Calculated properties

Calculations on Y3RuBi (space group P2_1/m) with r2SCAN+rVV10 yield a ⟨q_Bader⟩(Y) of 1.35 e, a ⟨q_Bader⟩(Ru) of -2.10 e and a ⟨q_Bader⟩(Bi) of -1.94 e.